{"compound": "tantalum dioxychloride", "space_group": "Cmmm", "method": "r2SCAN+rVV10", "magnetic moment [μB per formula unit]": 0.00}
{"compound": "FeAuSe2", "space_group": "I-42d", "method": "r²SCAN", "total magnetic moment [μB/formula unit]": 0.00}
{"compound": "WOsB4", "space_group": "Pmmn", "method": "r²SCAN", "magnetic moment [μB per formula unit]": 0.00}
{"compound": "CoRhGa2", "space_group": "Fm-3m", "method": "GGA-PBEsol", "remark": "the magnetic order is undecided", "total moment μ_tot [μB per formula unit]": 0.00}
{"compound": "Rh7Co", "space_group": "I4/mmm", "method": "r²SCAN", "total magnetic moment [μB/formula unit]": 0.00}
{"compound": "CsRb3Nb4Cl24", "space_group": "P2", "method": "r²SCAN", "total spin moment per formula unit [μB]": 0.00}
{"compound": "Cs2Mn2CrSe4", "space_group": "Ibam", "method": "HSE06", "net magnetic moment per f.u. [μB]": 0.00}
{"compound": "Mg3AsN", "space_group": "Cmcm", "method": "r2SCAN+rVV10", "net magnetic moment [μB/formula unit]": 0.00}
{"compound": "TiAt2", "space_group": "P-3m1", "method": "r2SCAN+rVV10", "total spin moment [μB per formula unit]": 0.00}
{"compound": "Rh3PbB", "space_group": "Pm-3m", "method": "r²SCAN", "net magnetic moment [μB/formula unit]": 0.00}
{"compound": "CoNi2CuGa6", "space_group": "P3m1", "method": "r²SCAN", "magnetic moment [μB/formula unit]": 0.00}
{"compound": "vanadyl phosphate", "space_group": "P42/mbc", "method": "r²SCAN", "total spin moment [μB per formula unit]": 0.00}